Computed values

formula, space group, case, theory, remark, result
Np2AcF11, Ibam, -, r²SCAN+U, -, zz component of the Ac electric-field-gradient tensor in its principal axis system 17.2 ×10²¹ V/m²; EFG asymmetry parameter η at the Ac site 0.39
Pt3La2Ge4Si, P-4m2, -, r²SCAN, -, imaginary dielectric function ε_2 (interband only) at 0.5 eV 60; imaginary dielectric function ε_2 (interband only) at 0.75 eV 53; imaginary dielectric function ε_2 (interband only) at 1 eV 30; imaginary dielectric function ε_2 (interband only) at 1.25 eV 29; imaginary dielectric function ε_2 (interband only) at 1.5 eV 26; imaginary dielectric function ε_2 (interband only) at 2 eV 19
InCuAu (001) surface, I4/mmm, 13.6 Å thin film, PBEsol, -, surface energy per unit area 0.79 J/m2
(C12H14N2)Br2, P-1, -, r²SCAN+rVV10, -, energy above the convex hull 214 meV atom⁻¹; cohesive energy per atom 4.68 eV atom⁻¹; volumetric mass density 1.83 g/cm3
ZnBaSb2, P4/nmm, "under biaxial strain of +2.4% in the (001) plane, other dimensions fixed", MS-B86bl, doubtful, average DOS within approximately ±0.2 eV of the Fermi level 0.154 states/eV per atom
KGdMo2O8, P-1, -, HSE06, -, ε_∞ 3.43; real part of the refractive index 1.85; refractive index anisotropy (Δn) 0.089; sub-bandgap reflectance 0.089; electronic polarizability α_e 18.5 Å³ per formula unit
Zn4O9As2, P21/c, "Si replacing As (SiAs), Wyckoff position 4e (0.0, 0.52, 0.21), at the chemical potential limit most favorable to the defect", r²SCAN with HSE06 band edges, further charges may be stable, formation energy E_f of the defect with charge +1 for a Fermi level at the top of the valence band 2.77 eV; formation energy E_f of the defect with charge 0 for a Fermi level at the top of the valence band 1.91 eV; formation energy E_f of the defect with charge -1 for a Fermi level at the top of the valence band 3.09 eV
MoZnLa2O6, P-1, -, r²SCAN+U, -, elastic tensor component C44 64.1 GPa; elastic tensor component C55 48.8 GPa; elastic tensor component C66 36.1 GPa; elastic tensor component C14 -15.3 GPa; elastic tensor component C15 -4.0 GPa; elastic tensor component C16 -3.7 GPa